Calculated properties

DFT-r2SCAN run on Ag₂CdSiTe₄ in I4̄, tetragonal finished: ion-clamped dielectric constant (r²SCAN) = 9.08
DFT-r2SCAN run on SrGa₂As₂ in P2/m, monoclinic finished: ion-clamped dielectric constant (r²SCAN) = 11.58
DFT-r2SCAN run on CaCo2O4 in P4122 finished: ion-clamped dielectric constant (r²SCAN) = 6.49
DFT-r2SCAN run on Ac2O2Te in I4/mmm finished: ion-clamped dielectric constant (r²SCAN) = 5.64
DFT-r2SCAN run on BiGaO3 in P63/mmc finished: ion-clamped dielectric constant (r²SCAN) = 5.40